## tetragonal SrCaIr2Si2 [P4mm]
r²SCAN results
plasma frequency: 3.69 eV
rms Fermi velocity: 4.90 ×10⁵ m/s
resistivity times mean free path: 18.2 ×10⁻¹⁶ Ω m²
lowest plasma frequency: 3.34 eV
highest plasma frequency: 4.31 eV
resistivity times mean free path along best axis: 13.7 ×10⁻¹⁶ Ω m²

## tetragonal Rh12Si5 [I4/m]
r²SCAN results
plasma frequency: 2.80 eV
rms Fermi velocity: 2.21 ×10⁵ m/s
resistivity times mean free path: 15.7 ×10⁻¹⁶ Ω m²
lowest plasma frequency: 2.11 eV
highest plasma frequency: 3.83 eV
resistivity times mean free path along best axis: 9.32 ×10⁻¹⁶ Ω m²

## orthorhombic TiCrP [Pnma]
r²SCAN results
plasma frequency: 1.37 eV
rms Fermi velocity: 1.91 ×10⁵ m/s
resistivity times mean free path: 52.8 ×10⁻¹⁶ Ω m²
lowest plasma frequency: 1.27 eV
highest plasma frequency: 1.51 eV
resistivity times mean free path along best axis: 45.6 ×10⁻¹⁶ Ω m²

## monoclinic Sr2RhIrO6 [C2/m]
r²SCAN results
plasma frequency: 1.14 eV
rms Fermi velocity: 1.72 ×10⁵ m/s
resistivity times mean free path: 74.3 ×10⁻¹⁶ Ω m²
lowest plasma frequency: 0.30 eV
highest plasma frequency: 1.56 eV
resistivity times mean free path along best axis: 38.9 ×10⁻¹⁶ Ω m²